Computed values

| crystal | symmetry | case | theory | result |
|---|---|---|---|---|
| Ca1 Ge1 O5 Zr1 | P-1, No. 2 | Sb-for-Ge substitution | r²SCAN with HSE06 band edges | zero-phonon energy for hole capture at a centre of charge -1 3.03 eV; Franck–Condon relaxation energy on hole trapping by the -1 charge state 1.72 eV; mean energy of the phonons coupled to hole capture by a centre of charge -1 41 meV; Huang–Rhys factor (lower bound) for hole capture in the -1 charge state 41.9; crossing-point barrier for nonradiative multiphonon hole capture by the center in charge state -1 0.25 eV; photoluminescence peak energy for radiative recombination of a valence-band hole with the defect in charge state -1 1.31 eV |
| Ge4 S3 Se1 | P-1, No. 2 | antisite S on the Ge sublattice, lattice site 2i, frac. coords [0.24, 0.86, 0.37] | r²SCAN+rVV10 with HSE06 band edges | zero-phonon energy for hole capture at a centre of charge -1 0.89 eV; Franck–Condon relaxation energy on hole trapping by the -1 charge state 0.59 eV; mean energy of the phonons coupled to hole capture by a centre of charge -1 14 meV; Huang–Rhys factor (lower bound) for hole capture in the -1 charge state 41.5; crossing-point barrier for nonradiative multiphonon hole capture by the center in charge state -1 0.04 eV |